We ran DFT (PBE) on the praseodymium palladium nickel germanide Pr₂Pd₂NiGe₅ (space group Ibam) and found that its unit cell volume is 761.2 Å³ and its number of atoms in the cell is 40.

We ran vdW-DF-cx on C₄H₁₂I₄N₂ (space group P1̄) and found that its volume of the conventional unit cell is 312.0 Å³, its number of atoms in the cell is 22 and its volume per atom is 14.18 Å³.

We ran r2SCAN meta-GGA on the cobalt palladium silicide Co₃Pd₂Si₅ (space group P4/mmm) and found that its conventional cell volume is 117.6 Å³ and its number of atoms in the cell is 10.

When the barium lanthanum oxide Ba₃La₄O₉ (space group R3) is calculated with PBEsol+D3, the cell volume (hexagonal axes) is 918.8 Å³ and the number of formula units Z is 3.

When the rubidium sodium neptunium sulfide Rb₄NaNp₃S₈ (space group R3̄m) is calculated with r2SCAN+rVV10, the cell volume V (hexagonal axes, 48 atoms) is 1335 Å³.

We ran rev-vdW-DF2 on Mo4STe7 (space group P3m1) and found that its unit cell volume is 291.4 Å³, its number of atoms in the cell is 12 and its volume per atom is 24.28 Å³.

When Hg₃CdS₂Te₂ (space group R3m) is calculated with vdW-DF-cx, the cell volume (hexagonal axes) is 700.2 Å³ and the number of formula units Z is 3.

When the sodium scandium ruthenium hydride NaScRuH₆ (space group F4̄3m) is calculated with SCAN+rVV10, the unit-cell volume is 300.5 Å³ and the number of formula units Z is 4.